Simulation summary

r²SCAN+rVV10 predicts that the beryllium tungsten oxide BeWO4 (I-4) has a crystallographic density Dx of 3.96 g/cm³, a formation energy with respect to competing phases of 99 meV/atom and a cohesive energy Ec of 6.39 eV/atom.
r2SCAN gives the gallium silicide GaSi23 (Pm-3n) (600 K) a frequency at which the normalised accumulated lattice thermal conductivity for 100 nm crystallites reaches 50% of 117 cm^-1 and a frequency at which the normalised accumulated lattice thermal conductivity for 100 nm crystallites reaches 90% of 252 cm^-1.
r2SCAN gives La2B3C2 (Cmmm) a wavelength at the reflectance minimum of 570 nm and a R_min at the reflectivity dip of 37 %.
r2SCAN predicts that CaCuAgSi2 (I-4m2) has a ΔEf of -0.3 eV/atom.